DFT results

compound, symmetry, theory, result
Lu3Cu3SeS5, P31m, r²SCAN+D4, unit cell volume (12 atoms) 235.9 Å³
CaMg2Bi2, P-3m1, HSE, unit cell volume 150.7 Å³; number of atoms in the cell 5; volume per atom 30.13 Å³
TiIr4Zn3, I4/mmm, r²SCAN, volume of the unit cell (16 atoms) 220.3 Å³
Hf3ZrV2, Fd-3m, GGA-PBE, volume of the conventional unit cell (96 atoms) 1855 Å³; volume per atom 19.32 Å³